Computed values

Calculations on MgHf2Ir3 (space group P4/mmm, #123) with DFT (r2SCAN) yield a ⟨ε_2^inter⟩ (800–2500 nm) of 28.